Calculated properties

## Fe2Co2Pd3 (R3m)
EAM (force field) results
V/N: 13.0 Å^3/atom

## Ba2Ca2BiPO (I4mm), p-type carriers
HSE06+SOC results
Seebeck coefficient at 300 K and a carrier concentration of 1e+18 cm⁻³: 384 μV K⁻¹
Seebeck coefficient at 300 K and a carrier concentration of 1e+19 cm⁻³: 199 μV K⁻¹
Seebeck coefficient at 300 K and a carrier concentration of 1e+20 cm⁻³: 57 μV K⁻¹